compound; space group; system; theory; result
alpha-Sr2Cu(BO3)2; -; at 300 K; r²SCAN; "a-axis lattice thermal conductivity 2.7 W m⁻¹ K⁻¹; κph ∥ b 3.6 W m⁻¹ K⁻¹; c-axis phonon thermal conductivity kph 3.8 W m⁻¹ K⁻¹"
ordered SrSe0.2S0.8; C2/m; at 600 K; r2SCAN+rVV10; "phonon thermal conductivity 3.7 W m⁻¹ K⁻¹; κL (isotopically pure) 3.7 W m⁻¹ K⁻¹; κL at 100 nm grain size 2.6 W m⁻¹ K⁻¹; lattice heat diffusivity 2.5 mm²/s; volumetric heat capacity at constant volume 1.47 MJ/(m³ K); Cv-weighted anharmonic phonon linewidth as % of frequency 2.6"
Mg6ZnVO8; P4/mmm; at 300 K; r2SCAN+U; "phonon thermal conductivity 23 W m⁻¹ K⁻¹; κL (isotopically pure) 24 W m⁻¹ K⁻¹; κL at 100 nm grain size 10 W m⁻¹ K⁻¹; lattice heat diffusivity 6.9 mm²/s; volumetric heat capacity at constant volume 3.32 MJ/(m³ K); Cv-weighted anharmonic phonon linewidth as % of frequency 1.2"
stannite Cu2ZnSiTe4; -; at 600 K; r2SCAN+rVV10; "phonon thermal conductivity 4.1 W m⁻¹ K⁻¹; κL (isotopically pure) 4.1 W m⁻¹ K⁻¹; κL at 100 nm grain size 2.4 W m⁻¹ K⁻¹; lattice heat diffusivity 2.6 mm²/s; volumetric heat capacity at constant volume 1.56 MJ/(m³ K); Cv-weighted anharmonic phonon linewidth as % of frequency 3.0"
chalcopyrite beryllium silicon nitride; -; at 300 K; r²SCAN; "a-axis lattice thermal conductivity 170 W m⁻¹ K⁻¹; κph ∥ b 170 W m⁻¹ K⁻¹; c-axis phonon thermal conductivity kph 200 W m⁻¹ K⁻¹"
Ga3PSe3; Pmn2_1; at 600 K; r²SCAN; "phonon thermal conductivity 3.3 W m⁻¹ K⁻¹; κL (isotopically pure) 3.4 W m⁻¹ K⁻¹; κL at 100 nm grain size 2.4 W m⁻¹ K⁻¹; lattice heat diffusivity 2.0 mm²/s; volumetric heat capacity at constant volume 1.71 MJ/(m³ K); Cv-weighted anharmonic phonon linewidth as % of frequency 2.2"
Mg7SiN6; Ibam; at 300 K; r²SCAN; "phonon thermal conductivity 8.4 W m⁻¹ K⁻¹; κL (isotopically pure) 8.5 W m⁻¹ K⁻¹; κL at 100 nm grain size 5.5 W m⁻¹ K⁻¹; lattice heat diffusivity 3.2 mm²/s; volumetric heat capacity at constant volume 2.64 MJ/(m³ K); Cv-weighted anharmonic phonon linewidth as % of frequency 1.9"
YSc3O6; P21/m; at 300 K; r²SCAN; "a-axis lattice thermal conductivity 5.1 W m⁻¹ K⁻¹; κph ∥ b 9.3 W m⁻¹ K⁻¹; c-axis phonon thermal conductivity kph 5.9 W m⁻¹ K⁻¹"
germanium phosphide; R-3m; at 300 K; r2SCAN+rVV10; "a-axis lattice thermal conductivity 64 W m⁻¹ K⁻¹; κph ∥ b 64 W m⁻¹ K⁻¹; c-axis phonon thermal conductivity kph 8.1 W m⁻¹ K⁻¹"
BaMg5Si3; Cmcm; at 300 K; r²SCAN; "phonon thermal conductivity 1.7 W m⁻¹ K⁻¹; κL (isotopically pure) 1.7 W m⁻¹ K⁻¹; κL at 100 nm grain size 1.5 W m⁻¹ K⁻¹; lattice heat diffusivity 1.1 mm²/s; volumetric heat capacity at constant volume 1.63 MJ/(m³ K); Cv-weighted anharmonic phonon linewidth as % of frequency 3.2"
MgF2; I41/amd; at 600 K; r²SCAN; "phonon thermal conductivity 7.1 W m⁻¹ K⁻¹; κL (isotopically pure) 7.1 W m⁻¹ K⁻¹; κL at 100 nm grain size 6.1 W m⁻¹ K⁻¹; lattice heat diffusivity 2.2 mm²/s; volumetric heat capacity at constant volume 3.27 MJ/(m³ K); Cv-weighted anharmonic phonon linewidth as % of frequency 4.0"
CsNdS2; P6_3/mmc; at 300 K; r2SCAN+rVV10; "phonon thermal conductivity 3.5 W m⁻¹ K⁻¹; κL (isotopically pure) 3.5 W m⁻¹ K⁻¹; κL at 100 nm grain size 2.4 W m⁻¹ K⁻¹; lattice heat diffusivity 2.7 mm²/s; volumetric heat capacity at constant volume 1.28 MJ/(m³ K); Cv-weighted anharmonic phonon linewidth as % of frequency 1.7"
Ba3PtSe2; Immm; at 600 K; r2SCAN+rVV10; "phonon thermal conductivity 1.7 W m⁻¹ K⁻¹; κL (isotopically pure) 1.7 W m⁻¹ K⁻¹; κL at 100 nm grain size 1.4 W m⁻¹ K⁻¹; lattice heat diffusivity 1.5 mm²/s; volumetric heat capacity at constant volume 1.19 MJ/(m³ K); Cv-weighted anharmonic phonon linewidth as % of frequency 3.4"
CsTbCdSe3; Cmcm; at 600 K; r2SCAN+rVV10; "a-axis lattice thermal conductivity 0.92 W m⁻¹ K⁻¹; κph ∥ b 0.31 W m⁻¹ K⁻¹; c-axis phonon thermal conductivity kph 0.70 W m⁻¹ K⁻¹"
La2ScInO6; P2_1/c; at 300 K; r²SCAN; "a-axis lattice thermal conductivity 4.2 W m⁻¹ K⁻¹; κph ∥ b 3.7 W m⁻¹ K⁻¹; c-axis phonon thermal conductivity kph 4.2 W m⁻¹ K⁻¹"
KMnP; P4/nmm; at 600 K; r²SCAN; "phonon thermal conductivity 3.7 W m⁻¹ K⁻¹; κL (isotopically pure) 3.7 W m⁻¹ K⁻¹; κL at 100 nm grain size 2.8 W m⁻¹ K⁻¹; lattice heat diffusivity 2.0 mm²/s; volumetric heat capacity at constant volume 1.79 MJ/(m³ K); Cv-weighted anharmonic phonon linewidth as % of frequency 3.2"